First-principles data

TaO<sub>2</sub> [I4<sub>1</sub>/a], conduction-band electrons by HSE06+SOC => maximum power factor divided by relaxation time at 300 K 10 ×10¹⁰ W/(m K² s), maximum power factor divided by relaxation time at 600 K 32 ×10¹⁰ W/(m K² s), maximum power factor divided by relaxation time at 900 K 57 ×10¹⁰ W/(m K² s)
SbB<sub>3</sub>O<sub>6</sub> [C2] by r²SCAN => m<sub>h</sub>* (Fröhlich model) 3.1 m_0, electron effective mass in the Fröhlich model 0.92 m_0
BiDyBa<sub>2</sub>O<sub>6</sub> [Fm-3m], holes by HSE06 => Seebeck coefficient at 600 K and a carrier concentration of 1e+18 cm⁻³ 852 μV/K, Seebeck coefficient at 600 K and a carrier concentration of 1e+19 cm⁻³ 654 μV/K, Seebeck coefficient at 600 K and a carrier concentration of 1e+20 cm⁻³ 456 μV/K, Seebeck coefficient at 600 K and a carrier concentration of 1e+21 cm⁻³ 259 μV/K
LaMn2Al10 [Cmcm] by r²SCAN => compression modulus 86 GPa
RuBi<sub>3</sub>O<sub>7</sub> [C222<sub>1</sub>] by UppASD on a fit to orders in HSE06 => Néel point adopted for the spin-dynamics calculation 352 K, maximum spin-wave frequency at 300 K 16.0 THz, linewidth of the highest spin-wave mode at T = 300 K 3.7 THz
Ag<sub>2</sub>BaP<sub>2</sub> [I4/mmm] by TM (remark: doubtful: it includes the strain energy of another functional's geometry) => formation energy from the elements -0.46 eV atom⁻¹
Zn3AsP [P21/m] by r²SCAN+SOC => spin splitting of the valence band 0.00 meV, linear-in-k valence-band spin-splitting parameter 0.00 eV Å, conduction-band spin splitting 0.00 meV, spin-splitting coefficient α<sub>CB</sub> 0.00 eV Å
AuK<sub>2</sub>Sb [Cmcm] by HSE06 => theoretical minimum direct band gap 1.59 eV, theoretical E<sub>gap</sub> with SO coupling 1.38 eV, theoretical SOC-corrected minimum direct gap 1.51 eV
SnTi<sub>4</sub>ON<sub>2</sub> [P-6m2] by r²SCAN => shear modulus μ 104 GPa, modulus of elasticity in tension 264 GPa, lateral contraction ratio ν 0.27, density 6.12 g/cc, hydrostatic bulk modulus 191 GPa, universal anisotropy factor A<sub>U</sub> 0.01
AlInAuCa [C2/m] by r²SCAN => shear modulus μ 41.2 GPa, modulus of elasticity in tension 103 GPa, lateral contraction ratio ν 0.25, density 7.23 g/cc, hydrostatic bulk modulus 69.7 GPa, universal anisotropy factor A<sub>U</sub> 0.39
InSiTe3 [R-3] by LDA => Hill shear modulus 15.92 GPa, Young's modulus (Voigt–Reuss–Hill average) 40.41 GPa, elastic tensor component C<sub>11</sub> 81.91 GPa, elastic tensor component C<sub>12</sub> 26.91 GPa, elastic tensor component C<sub>13</sub> 12.55 GPa, elastic tensor component C<sub>33</sub> 30.61 GPa
Hf<sub>5</sub>C<sub>4</sub>N [Immm] by r²SCAN => elastic stiffness C11 524 GPa, elastic stiffness C12 110 GPa, elastic stiffness C13 123 GPa, elastic stiffness C22 547 GPa, elastic stiffness C23 110 GPa, elastic stiffness C33 520 GPa
Pd3PtB [Immm] by r²SCAN => elastic stiffness C44 46.2 GPa, elastic stiffness C55 37.4 GPa, elastic stiffness C66 54.6 GPa
MgBaSe<sub>2</sub> [Pnma] by r²SCAN+rVV10 => energy above the convex hull 24 meV per atom, atomization energy per atom 4.28 eV atom⁻¹, density 4.73 g/cc
PuSr<sub>2</sub>KO<sub>5</sub> [Immm] by r²SCAN => energy separation to the next valence band of the same spin 0.12 eV
CdSb [Pbca] by r²SCAN+rVV10 => ratio of bulk to shear moduli (K/G) 2.26, longitudinal speed of sound 3.41 km s⁻¹, shear wave velocity 1.80 km s⁻¹, mean acoustic wave velocity 2.01 km s⁻¹, Θ<sub>D</sub> 196 K, minimum lattice thermal conductivity κ<sub>min</sub> 0.42 W/(m K); vs experimental value: Debye temperature = 180 K (orthorhombic, 80 K)
Pm-3n Cr3Si(110) on Pnma MoO3(100) by r²SCAN+rVV10 (remark: this method failed a lab check: work of separation) => interface separation energy 2.73 J/m2
lanthanum chromate(V) [I4_1/amd] by r²SCAN+U and HSE06 => position of the strongest infrared absorption band 716 cm^-1, integrated molar absorption coefficient of the strongest IR band 3080 km/mol, total IR intensity 5986 km/mol, highest longitudinal-optic (LO) polar mode frequency 954 cm^-1
MgIn2F8 [C2/m] by r²SCAN => effective mass of electrons 0.52 m_0
GaY<sub>4</sub>Te<sub>2</sub>Se [P2/m] by r²SCAN+rVV10 => volume-specific absorption cross-section σ<sub>abs</sub>/V of a small sphere in H₂O (400–700 nm) 18 μm²/μm³, volume-specific absorption cross-section σ<sub>abs</sub>/V of a small sphere in H₂O (700–1350 nm) 10 μm²/μm³
D019 Ir<sub>3</sub>W by r²SCAN => mean Bader effective charge Q<sub>B</sub> of W 1.34 e, mean Bader effective charge Q<sub>B</sub> of Ir -0.45 e
FeScP [Pnma] by r²SCAN => mean combined spin moment of each Fe atom and the polarization it induces 2.01 Bohr magnetons
ZnAgAsS<sub>3</sub> [Cc], conduction-band electrons by r²SCAN+SOC => Seebeck coefficient at 600 K and a carrier concentration of 1e+18 cm⁻³ -683 μV/K, Seebeck coefficient at 600 K and a carrier concentration of 1e+19 cm⁻³ -486 μV/K, Seebeck coefficient at 600 K and a carrier concentration of 1e+20 cm⁻³ -297 μV/K, Seebeck coefficient at 600 K and a carrier concentration of 1e+21 cm⁻³ -132 μV/K
CuAg<sub>2</sub>AsSe<sub>4</sub> [I-4], missing silver atom (VAg), site 2a at 0 0 0, in the growth that favours it most by r²SCAN+rVV10 with HSE06 band edges => formation energy for E<sub>F</sub> in the middle of the band gap 0.10 eV